| Formula | Symmetry | Functional | Remark | Result |
|---|---|---|---|---|
| N6 Nb3 Ta1 V2 | P-62m, No. 189 | PET-OMAD-S (machine-learned potential) | - | unit cell volume 119.5 Å³; number of formula units Z 1; volume per atom 9.957 Å³ |
| Ag2 Al2 Ni1 Rh1 Ti2 | P-4m2, No. 115 | vdW-DF3-opt2 | - | unit cell volume (Z = 1) 118.8 Å³ |
| In6 Ti1 | Fm-3m, No. 225 | PBEsol | - | unit cell volume (Z = 4) 662.1 Å³; volume per atom 23.65 Å³ |
| ordered Cd0.5Hg0.5Se | P3m1, No. 156 | MACE-MPA-0+D3(BJ) (machine-learned potential) | - | unit cell volume 117.3 Å³; number of atoms in the cell 4; volume per atom 29.33 Å³ |
| Hf3 Pt1 S6 Se2 | P3m1, No. 156 | rev-vdW-DF2 | - | unit cell volume 268.3 Å³; number of atoms in the cell 12 |
| SeI2 | P42/mnm | PET-OMat-S+D3(BJ) (machine-learned potential) | - | unit cell volume (Z = 2) 245.4 Å³; volume per atom 40.90 Å³ |
| RbBi2 | I41/amd | PET-MAD-S 1.6 (machine-learned potential) | doubtful | unit cell volume (12 atoms) 443.4 Å³ |
| Al4 As1 Bi5 Ga2 | P3m1, No. 156 | r2SCAN | - | unit cell volume (12 atoms) 365.9 Å³ |
| ScZrBi | I4/mmm | r2SCAN+rVV10 | - | unit cell volume 287.6 Å³; number of formula units Z 4 |
| NaBaLaWO6 | Pnnn | HSE06 | - | unit cell volume 600.8 Å³; number of atoms in the cell 40 |
| Bi1 In1 Ti6 | P-6m2, No. 187 | r2SCAN | - | unit cell volume (8 atoms) 146.0 Å³ |
| Mo4 Se1 Te7 | Pm, No. 6 | r2SCAN+rVV10 | - | unit cell volume 302.0 Å³; number of formula units Z 1; volume per atom 25.17 Å³ |
| Cl4 Li2 Mn1 | I4/mmm, No. 139 | r2SCAN+U+rVV10 | - | unit cell volume 268.4 Å³; number of formula units Z 2 |
| Hf16 N39 Sc22 | P3m1, No. 156 | r2SCAN+rVV10 | - | unit cell volume 881.6 Å³; number of formula units Z 1; volume per atom 11.45 Å³ |
| Ga2 Mg1 Se4 | P-42m, No. 111 | TM | - | unit cell volume 173.6 Å³; number of formula units Z 1 |
| C1 Ge1 Si6 | Amm2, No. 38 | r2SCAN | - | unit cell volume (Z = 2) 282.9 Å³ |
| Ag1 Lu1 Sn1 | P-62m, No. 189 | PBEsol | - | unit cell volume (9 atoms) 196.3 Å³ |
| Mn3 S1 Te2 | P3m1, No. 156 | PBEsol | - | unit cell volume (12 atoms) 321.8 Å³ |
| Be2 S3 Zn1 | Imm2, No. 44 | r2SCAN | - | unit cell volume (12 atoms) 191.9 Å³; volume per atom 15.99 Å³ |
| Ga1 In4 Ti5 | P4/mmm, No. 123 | PET-OMat-S (machine-learned potential) | - | unit cell volume 185.4 Å³; number of formula units Z 1; volume per atom 18.54 Å³ |
| Al1 Mn1 Pb1 | I4mm, No. 107 | BEEF-vdW | doubtful: it relaxed to a cell whose proportions differ from the given one's by over 8% | unit cell volume 125.0 Å³; number of formula units Z 2 |
| Co3 In3 Ni4 | P2/m, No. 10 | r2SCAN | - | unit cell volume (Z = 1) 150.4 Å³; volume per atom 15.04 Å³ |
| Na3SbS4 | I-43m | r2SCAN | - | unit cell volume (16 atoms) 371.4 Å³ |
| Bi2 Cu1 Sc1 | P4/nmm, No. 129 | r2SCAN | - | unit cell volume (8 atoms) 183.5 Å³ |
| Gd2CHF | P3m1, No. 156 | r2SCAN | - | unit cell volume (5 atoms) 75.45 Å³ |
| Ir4Ga3Ge | P4/mmm | r2SCAN | - | unit cell volume 112.2 Å³; number of atoms in the cell 8 |
| rutile CrO2 | P42/mnm | LDA | not the ground state | unit cell volume (6 atoms) 54.23 Å³ |
| Ge1 Li9 Mg1 Na2 O36 V11 | P1, No. 1 | r2SCAN | - | unit cell volume (60 atoms) 756.6 Å³ |
| K1 N3 | R-3m, No. 166 | r2SCAN | - | unit cell volume (hexagonal axes, Z = 3) 243.1 Å³; volume per atom 20.26 Å³ |
| L12 Ag3In | - | PBE | - | unit cell volume 75.98 Å³; number of atoms in the cell 4; volume per atom 19.00 Å³ |
| urea (CH4ON2) | P-421m | r2SCAN+rVV10 | - | unit cell volume (16 atoms) 139.0 Å³ |
| half-Heusler NiMnSb | F-43m, No. 216 | PBEsol | - | unit cell volume 197.1 Å³; number of atoms in the cell 12 |